First-principles data

[r2SCAN] LaIr2Sb2 (P4/nmm, No. 129): Fermi-level DOS projected onto La 5d orbitals (per eV per La atom) = 0.81, Fermi-level DOS projected onto La 4f orbitals (per eV per La atom) = 0.13, Fermi-level DOS projected onto Ir 5d orbitals (per eV per Ir atom) = 0.51, Fermi-level DOS projected onto Sb 5s orbitals (per eV per Sb atom) = 0.054, Fermi-level DOS projected onto Sb 5p orbitals (per eV per Sb atom) = 0.29
[r2SCAN] Sr3Au2In4 (C2/m): Fermi-level DOS projected onto Sr 4d orbitals (per eV per Sr atom) = 0.42, Fermi-level DOS projected onto Au 5d orbitals (per eV per Au atom) = 0.073, Fermi-level DOS projected onto In 5s orbitals (per eV per In atom) = 0.028, Fermi-level DOS projected onto In 5p orbitals (per eV per In atom) = 0.59